1. CuSe2Zn (space group P-4m2, #115): r2SCAN D_calc 5.56 g cm⁻³, decomposition energy (negative if stable) 24 meV/atom, cohesive energy Ec 3.11 eV per atom, DOS at the Fermi level 0.49 per eV per atom
2. Al2Gd (space group Fd-3m, #227): PBEsol D_calc 5.840 g cm⁻³, average nearest-neighbor distance 2.928 Å, lattice parameter a 7.832 Å, mean nearest-neighbour (NN) distance of gadolinium for a coordination number of 16 3.283 Å [experiment: density 5.689 g/cm³ (X-ray density), a = 7.9 Å (Cu2Mg type)]